DFT results

An oxygen-site vacancy (VO) in monoclinic Bi5O7(NO3) (space group P2_1/c, No. 14) (4e (0.48, 0.74, 0.72), μ_i from equilibrium with the host's decomposition phases) was studied in r2SCAN with HSE06 band edges (remark: further charges may be stable), where its energy of formation for net charge +2 with the electron chemical potential at the VBM equals -1.62 eV, its energy of formation for net charge +1 with the electron chemical potential at the VBM equals 0.87 eV and its energy of formation for net charge 0 with the electron chemical potential at the VBM equals 3.33 eV. A cerium-on-indium substitution (CeIn) in rhombohedral ordered In0.5Al0.5As (space group R3m, No. 160) (at the defect's most favorable μ limit) was studied in r2SCAN+rVV10 with HSE06 band edges, where its energy of formation for net charge +1 with the electron chemical potential at the VBM equals 2.40 eV, its energy of formation for net charge 0 with the electron chemical potential at the VBM equals 2.47 eV, its energy of formation for net charge -1 with the electron chemical potential at the VBM equals 4.30 eV and its energy of formation for net charge -2 with the electron chemical potential at the VBM equals 6.20 eV. A silver-site vacancy (VAg) in tetragonal AgMg2InS4 (space group I-42m, No. 121) (at the defect's most favorable μ limit) was studied in r2SCAN with HSE06 band edges (remark: further charges may be stable), where its energy of formation for net charge +1 with the electron chemical potential at the VBM equals 1.57 eV, its energy of formation for net charge 0 with the electron chemical potential at the VBM equals 1.60 eV and its energy of formation for net charge -1 with the electron chemical potential at the VBM equals 2.15 eV. Within r2SCAN with HSE06 band edges, a magnesium-on-gallium substitution (MgGa) in InGaO3 II (at the defect's most favorable μ limit) is found to have an energy of formation for net charge +1 with the electron chemical potential at the VBM of 1.67 eV, an energy of formation for net charge 0 with the electron chemical potential at the VBM of 1.82 eV and an energy of formation for net charge -1 with the electron chemical potential at the VBM of 3.08 eV. Within r2SCAN with HSE06 band edges, a carbon-on-oxygen substitution (CO) in rhombohedral Ba3W2O9 (space group R-3c, No. 167) (Wyckoff site 36f, x = -0.0, y = 0.16, z = 0.09, optimal growth conditions for forming this defect) (remark: further charges may be stable) is found to have an energy of formation for net charge 0 with the electron chemical potential at the VBM of 4.78 eV, an energy of formation for net charge -1 with the electron chemical potential at the VBM of 7.71 eV and an energy of formation for net charge -2 with the electron chemical potential at the VBM of 10.74 eV. Within r2SCAN+rVV10 with HSE06 band edges, barium on the calcium site (BaCa) in trigonal Ba2CaTe3 (space group P-3m1, No. 164) (at the defect's most favorable μ limit) is found to have an energy of formation for net charge 0 with the electron chemical potential at the VBM of 0.21 eV. Within r2SCAN with HSE06 band edges, Al on Sc's site in rock-salt ScN (space group Fm-3m) (in the growth that favours it most) is found to have an energy of formation for net charge 0 with the electron chemical potential at the VBM of 1.28 eV. Within r2SCAN with HSE06 band edges, a sulfur-site vacancy (VS) in monoclinic Ga4SnS7 (space group Pc, No. 7) (Wyckoff site 2a, (x, y, z) = (0.36, 0.42, 0.69), atomic chemical potentials minimizing the defect formation energy) is found to have an energy of formation for net charge +2 with the electron chemical potential at the VBM of -0.48 eV, an energy of formation for net charge 0 with the electron chemical potential at the VBM of 1.11 eV, an energy of formation for net charge -1 with the electron chemical potential at the VBM of 3.55 eV, an energy of formation for net charge -2 with the electron chemical potential at the VBM of 6.06 eV, an energy of formation for net charge -3 with the electron chemical potential at the VBM of 9.76 eV and an energy of formation for net charge -4 with the electron chemical potential at the VBM of 13.17 eV. Interstitial H in CaHAsO4·H2O (space group Pbcn) (in the growth that favours it most) was studied in r2SCAN+rVV10 with HSE06 band edges, where its energy of formation for net charge +1 with the electron chemical potential at the VBM equals -2.79 eV and its energy of formation for net charge -1 with the electron chemical potential at the VBM equals 5.68 eV. Tellurium on the cadmium site (TeCd) in tetragonal ordered CdTe0.5Se0.5 (space group I-42d, No. 122) (at the defect's most favorable μ limit) was studied in r2SCAN+rVV10 with HSE06 band edges, where its energy of formation for net charge +2 with the electron chemical potential at the VBM equals 0.80 eV, its energy of formation for net charge +1 with the electron chemical potential at the VBM equals 0.98 eV, its energy of formation for net charge 0 with the electron chemical potential at the VBM equals 1.59 eV, its energy of formation for net charge -1 with the electron chemical potential at the VBM equals 2.96 eV and its energy of formation for net charge -2 with the electron chemical potential at the VBM equals 4.51 eV. Co on Si's site in diamond cubic Si (space group Fd-3m) (in the growth that favours it most) was studied in r2SCAN with HSE06 band edges, where its energy of formation for net charge +1 with the electron chemical potential at the VBM equals 2.79 eV, its energy of formation for net charge 0 with the electron chemical potential at the VBM equals 3.06 eV, its energy of formation for net charge -1 with the electron chemical potential at the VBM equals 3.88 eV, its energy of formation for net charge -2 with the electron chemical potential at the VBM equals 5.26 eV and its energy of formation for net charge -3 with the electron chemical potential at the VBM equals 7.16 eV. Within r2SCAN+rVV10 with HSE06 band edges, a silicon-on-gallium substitution (SiGa) in orthorhombic InGaS3 (space group Cmc2_1, No. 36) (at the defect's most favorable μ limit) (remark: further charges may be stable) is found to have an energy of formation for net charge +1 with the electron chemical potential at the VBM of -1.55 eV and an energy of formation for net charge -1 with the electron chemical potential at the VBM of 4.09 eV. An indium-on-cadmium substitution (InCd) in monoclinic Ag2CdSnSeS3 (space group Cm, No. 8) (at the defect's most favorable μ limit) was studied in r2SCAN+rVV10 with HSE06 band edges, where its energy of formation for net charge +1 with the electron chemical potential at the VBM equals -0.25 eV and its energy of formation for net charge 0 with the electron chemical potential at the VBM equals 0.86 eV. Within r2SCAN with HSE06 band edges, a zinc-on-copper substitution (ZnCu) in tetragonal CuMg2GaSe4 (space group I-42m, No. 121) (at the defect's most favorable μ limit) (remark: further charges may be stable) is found to have an energy of formation for net charge +1 with the electron chemical potential at the VBM of -0.97 eV and an energy of formation for net charge -1 with the electron chemical potential at the VBM of 3.81 eV. Al on Sn's site in SrSnO3 (space group Cmcm) (in the growth that favours it most) was studied in r2SCAN with HSE06 band edges (remark: further charges may be stable), where its energy of formation for net charge +2 with the electron chemical potential at the VBM equals 0.61 eV, its energy of formation for net charge 0 with the electron chemical potential at the VBM equals 2.08 eV and its energy of formation for net charge -1 with the electron chemical potential at the VBM equals 3.78 eV. P on Si's site in alpha-Si3N4 (space group P31c) (site 6c at 0.09 0.83 0.29, in the growth that favours it most) was studied in r2SCAN with HSE06 band edges (remark: further charges may be stable), where its energy of formation for net charge +1 with the electron chemical potential at the VBM equals -1.74 eV, its energy of formation for net charge 0 with the electron chemical potential at the VBM equals 3.02 eV and its energy of formation for net charge -1 with the electron chemical potential at the VBM equals 6.93 eV.